Simulation summary

According to DFT-PBEsol, Al4P3As (Amm2) (-4.5% biaxial strain in the (010) plane) has a minimum optical phonon frequency ω_min at the Γ point (imaginary modes negative) of 71.78 cm⁻¹, a direction-averaged lattice contribution to the thermal conductivity at 300 K of 38.07 W/m-K and a Tr(κ_L)/3 at 300 K with zero isotopic mass variance of 38.07 W/m-K. According to r²SCAN + spin-orbit coupling, Cu2CdSnSe2S2 (C2) (remark: The undoped crystal's own electrons and holes change the coefficient by 10 μV/K or more up to 10¹⁹ per cm³ at 300 K, up to 10²⁰ at 600 K and up to 10²⁰ at 900 K, and the second set's often at heavier doping and lower temperature too. Those values, of which some even have their sign reversed, hang on the gap, and on giving electrons and holes the same relaxation time. r2SCAN usually makes a gap too narrow. HSE06 gives these bands a gap of 0.83 eV) has an undoped Seebeck coefficient at 300 K of -152 μV/K, an undoped Seebeck coefficient at 600 K of -83 μV/K and an undoped Seebeck coefficient at 900 K of -62 μV/K. According to DFT (r2SCAN), NaB3SeO7 (P2_1/c) has a principal component of the electric field gradient at the sodium site of -0.79 ×10²¹ V/m², a (V_xx − V_yy)/V_zz at the Na site of 0.29, a magnitude of the Na quadrupole coupling constant of 1.98 MHz, a highest NQR transition frequency for Na of 1.00 MHz, a principal component of the electric field gradient at the selenium site of -38.5 ×10²¹ V/m² and a (V_xx − V_yy)/V_zz at the Se site of 0.27. According to r²SCAN with HSE06 band edges, a magnesium vacancy (V_Mg) in ordered MgSe0.5S0.5 (P3m1) (Wyckoff site 1a, x = 0, y = 0, z = 0) has an emission bandwidth at 300 K for electron capture by a center of charge -1 of 0.43 eV. According to an independent-particle absorption spectrum (r²SCAN+rVV10, shifted to HSE06's gap), Ba6Y17InO32 (Pm) has a computed offset of the absorption edge above E_g of 0.83 eV, a birefringence value (Δn) at λ = 589 nm of 0.047 and an index of refraction at 589 nm of 2.06. According to r²SCAN with HSE06 band edges, an oxygen vacancy (V_O) in YBiO3 (Pnma) (Wyckoff 8d, x = 0.18, y = 0.57, z = 0.66) (remark: further charges may be stable) has an emission bandwidth at 300 K for electron capture by a center of charge +1 of 0.49 eV. At the OFR2 level, a neutral oxygen vacancy (V_O) (next to 2 Sn) in Ba4CaSn3O12 (Im-3m) (cell size N_atoms = 40) shows a N(E) within ~0.4 eV of E_F of 0.639 states/eV per atom. At the DFT (r2SCAN) level, La2Hf2O5S2 (I4/mmm) (at 300 kelvin) shows an a-axis lattice thermal conductivity of a single 100 nm grain of 7.5 W/m-K, a b-axis κ_ph within one 100 nm crystallite of 7.5 W/m-K and a lattice contribution to the thermal conductivity along c within one grain of size 100 nm of 2.3 W/m-K. At the HSE06 + spin-orbit coupling level, electron carriers in ceria (CeO2) (Fm-3m) (remark: The electrons are so heavy that they may hop rather than move in bands, which the calculation assumes) shows a (PF/τ)_max (300 K) of 29 ×10¹⁰ W/(m K² s), a (PF/τ)_max (600 K) of 28 ×10¹⁰ W/(m K² s) and a (PF/τ)_max (900 K) of 24 ×10¹⁰ W/(m K² s). At the DFT (r2SCAN) level, BaAgCuAs2 (I-4m2) shows a c-axis resistivity scaling figure of merit (ρ_0λ) of 29.05 10⁻¹⁶ Ω m². At the PET-OMAD-S (machine-learned potential) level, SrZnAsF (P4/nmm) (remark: without LO-TO splitting) shows an ω_max(Γ) of 285 cm⁻¹. At the GLLB-SC level, ordered Mg0.5Cd0.5S (P3m1) ((10-10)-plane biaxial strain: +1%) shows a computed VBM–CBM gap of 3.53 eV.